Computed values

formula; space group; case; theory; result
C; Fd-3m; Al on C's site next to interstitial H; hybrid DFT (HSE06); "net spin moment (charge 0) 0 μB; net spin moment (charge -1) 1 μB; net spin moment (charge -2) 0 μB"
orthorhombic Ba2CuO3; No. 71; +1.5% biaxial strain in the (001) plane, other dimensions held; DFT (r2SCAN); "density of states within about 0.2 eV of the Fermi level 0.116 states/eV per atom; energy relative to the unstrained cell 4.606 meV/atom; mean in-plane stress, positive in tension 2.772 GPa"